formula & space group & method & result \\
\hline
BaSrFe$_{4}$O$_{8}$ & P$\bar{3}$1m, No. 162 & r2SCAN+U & unit cell volume 208.5 Å³; number of atoms in the cell 14 \\
BeCN$_{2}$ & I$\bar{4}$2d, No. 122 & LAK & unit cell volume (Z = 8) 305.0 Å³ \\